crystal, symmetry, theory, result
La2AgSn2, P4/mbm, r2SCAN meta-GGA, main component Vzz of the EFG tensor at La 9.03 ×10²¹ V/m²; EFG asymmetry parameter η at the La site 0.54; absolute value of the nuclear quadrupole coupling constant of lanthanum 45.0 MHz; La NQR frequency ν_NQR (highest line) 9.35 MHz; main component Vzz of the EFG tensor at Ag 3.95 ×10²¹ V/m²; EFG asymmetry parameter η at the Ag site 0.00
HfRhAl, P-62m, r2SCAN meta-GGA, main component Vzz of the EFG tensor at Hf 10.3 ×10²¹ V/m²; EFG asymmetry parameter η at the Hf site 0.04; absolute value of the nuclear quadrupole coupling constant of hafnium 837 MHz; Hf NQR frequency ν_NQR (highest line) 179 MHz; main component Vzz of the EFG tensor at Al 0.91 ×10²¹ V/m²; EFG asymmetry parameter η at the Al site 0.22
AgSb(SO4)2, R-3, r2SCAN meta-GGA, main component Vzz of the EFG tensor at Ag -0.099 ×10²¹ V/m²; EFG asymmetry parameter η at the Ag site 0.00; main component Vzz of the EFG tensor at Sb -1.02 ×10²¹ V/m²; EFG asymmetry parameter η at the Sb site 0.00; absolute value of the nuclear quadrupole coupling constant of antimony 13.4 MHz; Sb NQR frequency ν_NQR (highest line) 4.03 MHz
Co2WAl, P4/mmm, r2SCAN meta-GGA, main component Vzz of the EFG tensor at Al 0.06 ×10²¹ V/m²; EFG asymmetry parameter η at the Al site 0.00; absolute value of the nuclear quadrupole coupling constant of aluminum 0.213 MHz; Al NQR frequency ν_NQR (highest line) 0.064 MHz
Co4Ir5, Immm, r2SCAN meta-GGA, main component Vzz of the EFG tensor at Co -2.42 ×10²¹ V/m²; absolute value of the nuclear quadrupole coupling constant of cobalt 24.6 MHz; Co NQR frequency ν_NQR (highest line) 5.23 MHz
SrGa3Ge, I4mm, r2SCAN meta-GGA, main component Vzz of the EFG tensor at Sr 0.84 ×10²¹ V/m²; EFG asymmetry parameter η at the Sr site 0.00; absolute value of the nuclear quadrupole coupling constant of strontium 6.21 MHz; Sr NQR frequency ν_NQR (highest line) 1.04 MHz; main component Vzz of the EFG tensor at Ge -1.48 ×10²¹ V/m²; EFG asymmetry parameter η at the Ge site 0.00
NaLi2NpBr8, P-1, r2SCAN+U, main component Vzz of the EFG tensor at Na -0.94 ×10²¹ V/m²; EFG asymmetry parameter η at the Na site 0.45; absolute value of the nuclear quadrupole coupling constant of sodium 2.37 MHz; Na NQR frequency ν_NQR (highest line) 1.23 MHz; main component Vzz of the EFG tensor at Li 0.101 ×10²¹ V/m²; EFG asymmetry parameter η at the Li site 0.79
Na4PbCl6, Cmcm, r2SCAN meta-GGA, main component Vzz of the EFG tensor at Pb 15.0 ×10²¹ V/m²; EFG asymmetry parameter η at the Pb site 0.62
NaEuCoH6, F-43m, r2SCAN meta-GGA, main component Vzz of the EFG tensor at Na 0.00 ×10²¹ V/m²; main component Vzz of the EFG tensor at Eu 0.00 ×10²¹ V/m²; main component Vzz of the EFG tensor at Co 0.00 ×10²¹ V/m²; main component Vzz of the EFG tensor at H 0.90 ×10²¹ V/m²; EFG asymmetry parameter η at the H site 0.28; absolute value of the nuclear quadrupole coupling constant of hydrogen 0.062 MHz
C4H6N2O7SSr, P-1, r2SCAN+rVV10, main component Vzz of the EFG tensor at Sr 1.35 ×10²¹ V/m²; EFG asymmetry parameter η at the Sr site 0.87; absolute value of the nuclear quadrupole coupling constant of strontium 9.93 MHz; Sr NQR frequency ν_NQR (highest line) 1.55 MHz; main component Vzz of the EFG tensor at S 21.9 ×10²¹ V/m²; EFG asymmetry parameter η at the S site 0.34
RhBi2, Pnnm, r2SCAN+rVV10, main component Vzz of the EFG tensor at Rh 4.50 ×10²¹ V/m²; EFG asymmetry parameter η at the Rh site 0.55; main component Vzz of the EFG tensor at Bi -40.0 ×10²¹ V/m²; EFG asymmetry parameter η at the Bi site 0.37; absolute value of the nuclear quadrupole coupling constant of bismuth 408 MHz; Bi NQR frequency ν_NQR (highest line) 67.2 MHz
BaAu4Sn4, C2/m, r2SCAN meta-GGA, main component Vzz of the EFG tensor at Ba 6.41 ×10²¹ V/m²; EFG asymmetry parameter η at the Ba site 0.58; absolute value of the nuclear quadrupole coupling constant of barium 36.6 MHz; Ba NQR frequency ν_NQR (highest line) 19.3 MHz